First-principles data

With LDA, we obtain for ordered Ta0.5Nb0.5WS2Se2 (P-6m2, no. 187) a unit-cell volume (12 atoms) of 226.3 Å³ and a volume per atom of 18.86 Å³. With r²SCAN+rVV10, we obtain for Rb3PaU2Te6 (C2/m, no. 12) a unit-cell volume of 910.1 Å³ and a number of atoms in the cell of 24.